DFT results

Within SevenNet-0 (machine-learned potential), face-centered cubic elemental lead is found to have a unit-cell volume of 127.9 Å³, a number of atoms in the cell of 4 and a volume per atom of 31.98 Å³.
Within r2SCAN+SOC, Si2N (P4_2/mnm) is found to have a unit-cell volume (Z = 2) of 137.1 Å³.
NaLiTeS3 (P2_1/m) was studied in r2SCAN, where its unit-cell volume (12 atoms) equals 268.9 Å³ and its volume per atom equals 22.41 Å³.
Within r2SCAN, gadolinium orthotantalate (P2_1/c) is found to have a unit-cell volume (Z = 4) of 305.3 Å³.
SrCu4O3 (C2/m) was studied in r2SCAN, where its unit-cell volume equals 486.4 Å³ and its number of atoms in the cell equals 32.
SrMg2Pd (R3m) was studied in PBEsol, where its unit-cell volume (hexagonal axes) equals 314.2 Å³ and its number of formula units Z equals 3.
Zr3CoPd2Ge3 (Amm2) was studied in PBEsol, where its unit-cell volume equals 291.6 Å³ and its number of atoms in the cell equals 18.
Within HSE06, ZrNi2Si2 (I4/mmm) is found to have a unit-cell volume of 135.0 Å³ and a number of formula units Z of 2.